Ti2PbO5 (Pmmn, No. 59) (T = 300 K) was studied in r2SCAN meta-GGA, where its median phonon group velocity (heat-carrying modes, minimum-κ direction) equals 1.4 km/s and its median τph (heat carriers, lowest-κ direction) equals 2.1 ps.